With r2SCAN meta-GGA, we obtain for Sr3MgPtO6 [R-3c] a computed band gap of 3.16 eV.

With r²SCAN+U, we obtain for Rb3WF8 [Cmc21] a sizes of spin moments (with spin-orbit coupling, W) of 0.47 μB and a net spin moment (with spin-orbit coupling) of 0.99 μB per formula unit.

With r2SCAN meta-GGA, we obtain for L12 Ni3Sn [Pm-3m] a highest mode slope of 3.2 cm-1/GPa, a highest mode Gruneisen parameter of 2.33, a least Gruneisen parameter of modes from 50 cm-1 of 2.2 and a bulk modulus of 187 GPa.

With r²SCAN+U+rVV10, we obtain for FeMoO4 [P-1] a density of 4.42 g/cm³. As measured, FeMoO4 (β (MnMoO4 type, monoclinic), C2/m) has a density of 4.368 g/cm³ (X-ray density).

Calculations on CsMg4BiSb2 [P4/mmm] with r²SCAN+rVV10 yield an electron effective mass of 0.36 electron masses.

Calculations on conduction-band electrons in Zn3WN4 [Pmn21] with r²SCAN + spin-orbit coupling yield a Seebeck coefficient at 600 K (doping 1e+18 per cm³) of -763 μV/K, a Seebeck coefficient at 600 K (doping 1e+19 per cm³) of -565 μV/K, a Seebeck coefficient at 600 K (doping 1e+20 per cm³) of -369 μV/K and a Seebeck coefficient at 600 K (doping 1e+21 per cm³) of -185 μV/K.

With r²SCAN+rVV10, we obtain for Rb3La2BiSe6 [C2/m] a mean Bader basin volume (Rb) of 28.9 Å³, a mean Bader basin volume (La) of 22.4 Å³, a mean Bader basin volume (Bi) of 24.5 Å³ and a mean Bader basin volume (Se) of 39.9 Å³.

Calculations on a vacancy on the magnesium sublattice (v_Mg) in BiMgVO5 [P21/c] with r²SCAN with HSE06 band edges (remark: further charges may be stable) yield a unpaired electrons (charge +3) of 1, a unpaired electrons (charge +2) of 2, a unpaired electrons (charge -1) of 1 and a unpaired electrons (charge -2) of 0.00.